With r²SCAN+rVV10 shifted to the HSE06 gap, we obtain for cubic CuK₂AsBr₆ (Fm3̄m) an absorption coefficient at 589 nm from direct transitions of 0.00 per μm and a photovoltaic efficiency limit of a 0.5 μm film from direct optical transitions of 4.7 %.
Calculations on cubic MnK₃H₆ (Fm3̄m) with r²SCAN shifted to the HSE06 gap yield an absorption coefficient at 589 nm from direct transitions of 0.00 per μm and a photovoltaic efficiency limit of a 0.5 μm film from direct optical transitions of 0.7 %.
Calculations on Cs2TlRuCl6 (Fm-3m) with r²SCAN+rVV10 shifted to the HSE06 gap yield an absorption coefficient at 589 nm from direct transitions of 0.00 per μm and a photovoltaic efficiency limit of a 0.5 μm film from direct optical transitions of 5.6 %.
Calculations on cubic Cu₇YO₁₂ (Im3̄) with r²SCAN shifted to the HSE06 gap yield an absorption coefficient at 589 nm from direct transitions of 10 per μm and a photovoltaic efficiency limit of a 0.5 μm film from direct optical transitions of 19.2 %.
Calculations on cubic In₂Zr₆S (Fm3̄m) with r²SCAN shifted to the HSE06 gap (remark: The value of refractive_index_at_long_wavelengths lies beyond what a crystal can have, so it's doubtful) yield an absorption coefficient at 589 nm from direct transitions of 51 per μm and a photovoltaic efficiency limit of a 0.5 μm film from direct optical transitions of 0.4 %.